Calculated properties

We ran r2SCAN with HSE06 band edges on Cu on Al's site in Cu2Al2SeS3 (space group C2) and found that its E_rel (h⁺ capture at q = -2) is 0.09 eV and its PL FWHM (300 K, hole capture, initial charge -2) is 0.16 eV.
When an Ag3PS4(110) (Pmn2_1)/ScAlN2(010) (Pmc2_1) [wurtzite (10-10)] heterostructure is calculated with r2SCAN+rVV10 with HSE06 band edges, the valence band lineup (Ag3PS4 measured from ScAlN2) is -0.312 eV and the conduction band lineup (Ag3PS4 measured from ScAlN2) is -2.23 eV.
We ran r2SCAN+rVV10 with HSE06 band edges on O on the F site (O_F) in vanadium(V) oxyfluoride (space group #14) (site 4e at 0.15 0.64 0.05) and found that its number of unpaired electrons in the +2 charge state is 1, its number of unpaired electrons in the +1 charge state is 0.00, its number of unpaired electrons in the 0 charge state is 1 and its number of unpaired electrons in the -1 charge state is 0.00.
We ran DFT-r2SCAN on Pb2P3O10 (space group Cm) and found that its reflectance at a wavelength of 450 nm is 8 %, its reflectance at a wavelength of 550 nm is 7 %, its reflectance at a wavelength of 633 nm is 7 % and its reflectance at a wavelength of 650 nm is 7 %.
We ran MS-B86bl on an atomically thin sheet of ZrSnTe3S (remark: doubtful) and found that its workfunction is 5.10 eV.
When Sr2Ca3Sb3 (space group #193) is calculated with r2SCAN+rVV10, the mass per unit volume is 4.12 g/cm³.
When Na4Ca4Mn8Sn3Sb5 (space group #25) is calculated with DFT-r2SCAN, the bulk modulus is 42 GPa.
We ran r2SCAN+U on CuNi2Ge4O12 (space group P-1) and found that its E_hull is 160 meV atom⁻¹ and its mass per unit volume is 5.11 g/cm³.
We ran DFT-r2SCAN on PbYF5 (space group #15) and found that its E_hull is 20 meV atom⁻¹, its crystal binding energy relative to isolated atoms is 5.28 eV atom⁻¹, its mass per unit volume is 6.63 g/cm³ and its formation energy per atom including spin-orbit coupling is -3.605 eV atom⁻¹.
We ran PBEsol+DMFT on Co7NiCu4 (space group #156) and found that its max. long-lived d moment (PM state) is 0.809 μB and its maximum instantaneous local moment of a d shell is 1.620 μB.
When the (10-10) surface of delta-WN (space group P-6m2) is calculated with DFT-r2SCAN, the surface energy σ is 1.54 J m⁻².
When Sc2CO (space group R-3m) is calculated with DFT-r2SCAN (remark: only rough, in a semimetal), the second-highest principal plasma energy divided by the highest is 1.
We ran r2SCAN+U on Ba3CoRu2O9 (space group #63) and found that its per-axis rms displacement of Ba atoms from equilibrium at 298 K is 0.084 Å, its per-axis rms displacement of Co atoms from equilibrium at 298 K is 0.070 Å, its per-axis rms displacement of Ru atoms from equilibrium at 298 K is 0.061 Å and its per-axis rms displacement of O atoms from equilibrium at 298 K is 0.090 Å.
When NdAuSn (space group #186) is calculated with DFT-r2SCAN, the dNN(Au–Sn) is 2.83 Å and the dNN(Nd–Au) is 3.08 Å.
When conduction-band electrons in cesium hexafluoroantimonate (space group #148) is calculated with r2SCAN with spin–orbit coupling, the S at carrier concentration 1e+18 cm⁻³ and T = 900 K is -618 μV/K, the S at carrier concentration 1e+19 cm⁻³ and T = 900 K is -421 μV/K, the S at carrier concentration 1e+20 cm⁻³ and T = 900 K is -229 μV/K and the S at carrier concentration 1e+21 cm⁻³ and T = 900 K is -74 μV/K.
We ran r2SCAN with spin–orbit coupling on HgCdTe2 (space group Cm) (remark: The undoped crystal's own electrons and holes change the coefficient by 10 μV/K or more up to 10¹⁸ per cm³ at 300 K, up to 10¹⁹ at 600 K and up to 10¹⁹ at 900 K, and the second set's often at heavier doping and lower temperature too. Those values, of which some even have their sign reversed, hang on the gap, and on giving electrons and holes the same relaxation time. r2SCAN usually makes a gap too narrow. HSE06 gives these bands a gap of 0.46 eV) and found that its undoped Seebeck coefficient at room temperature is -142 μV/K, its undoped Seebeck coefficient at 600 K is -97 μV/K and its undoped Seebeck coefficient at 900 K is -82 μV/K.
We ran DFT-r2SCAN on Ba3Pd2Au2Ge4 (space group #71) and found that its Pd-site Vzz is 7.92 ×10²¹ V/m², its EFG asymmetry parameter η at the Pd site is 0.06, its absolute value of eQV_zz/h at the palladium nucleus is 126 MHz and its highest pure quadrupole resonance frequency of palladium is 37.9 MHz.
We ran r2SCAN+rVV10 on Nb2Te3S (space group #156) and found that its total spin magnetic moment with spin-orbit coupling is 1.60 μB per formula unit.
We ran r2SCAN with HSE06 band edges on O vacancy in Ca2V2O7 (space group C2/m) (site 2c at 0 0 0.5) (remark: further charges may be stable) and found that its (+2/+1) double donor level above the valence band is 3.41 eV and its (+2/+1) double donor level below the conduction band is 1.37 eV.
When Ba2LaAg5Se6 (space group #12) is calculated with r2SCAN+rVV10, the ΔE(VB1–VB2) is 0.18 eV.
When Lu4Sc4GaAl7O24 (space group #2) is calculated with HSE06, of the electrons alone, at long wavelengths, the index of refraction (n) is 1.955 and the double refraction is 0.039.
We ran r2SCAN+U+rVV10 on Tl3V2Cl7 (space group #65) and found that its magnitude of the spin contribution to the vanadium magnetic moment in the presence of SOC is 2.45 μB.
We ran DFT-r2SCAN on Cu2InBSe4 (space group I-4) and found that its modulus of rigidity is 32 GPa and its modulus of elasticity is 85 GPa.
When a-SiO0.8N0.8 in contact with In2AsP is calculated with dielectric-dependent PBE0 (remark: a learned potential made the glass; this method failed its lab check), the calculated Eg of the dielectric is 6.428 eV.